{"compound": "K2CuCl2F2", "space_group": "No. 64", "method": "r²SCAN+U", "Curie–Weiss temperature [K]": 21}
{"compound": "Tl3RhF7", "space_group": "No. 1", "method": "r²SCAN+rVV10", "Curie–Weiss temperature [K]": 0.41}
{"compound": "CaFeGaO4", "space_group": "No. 63", "method": "r²SCAN+U", "Curie–Weiss temperature [K]": -38}
{"compound": "HgIrF6", "space_group": "R-3", "method": "DFT-r2SCAN", "Curie–Weiss temperature [K]": -2.3}
{"compound": "NiSn(BO3)2", "space_group": "No. 148", "method": "r²SCAN+U", "Curie–Weiss temperature [K]": 1.9}
{"compound": "MgFe2Cl8", "space_group": "No. 12", "method": "r²SCAN+U+rVV10", "remark": "Some of its fitted couplings may be false, so none of these values can be relied on", "Curie–Weiss temperature [K]": -39}
{"compound": "Al2VO(BO3)2", "space_group": "R32", "method": "r²SCAN+U", "Curie–Weiss temperature [K]": -19}
{"compound": "LuFe2O4", "space_group": "No. 12", "method": "DFT-r2SCAN", "Curie–Weiss temperature [K]": -52}
{"compound": "LiTiP2O7", "space_group": "P21", "method": "r²SCAN+U", "Curie–Weiss temperature [K]": -0.14}
{"compound": "Ag2TcI6", "space_group": "No. 148", "method": "r²SCAN+rVV10", "Curie–Weiss temperature [K]": -153}
{"compound": "Ti2I3Cl", "space_group": "Pmn21", "method": "r²SCAN+U+rVV10", "Curie–Weiss temperature [K]": -80}
{"compound": "PbCo2(HPO4)(PO4)(OH)·H2O", "space_group": "No. 11", "method": "r²SCAN+U", "Curie–Weiss temperature [K]": -5.5}
{"compound": "TiAgAu4", "space_group": "Pmmm", "method": "DFT-r2SCAN", "Curie–Weiss temperature [K]": 161}
{"compound": "Fr2KMoF6", "space_group": "Fm-3m", "method": "r²SCAN+U", "Curie–Weiss temperature [K]": -1.1}
{"compound": "La3Fe2Si7", "space_group": "No. 65", "method": "DFT-r2SCAN", "remark": "With all its spins parallel, the crystal lies 26 meV per spin above this order in r2SCAN, which is far less than in the model. So its spins don't follow the model, and none of these values can be relied on", "Curie–Weiss temperature [K]": -241}
{"compound": "Na2Ni(SeO4)2", "space_group": "No. 2", "method": "r²SCAN+U", "Curie–Weiss temperature [K]": -0.53}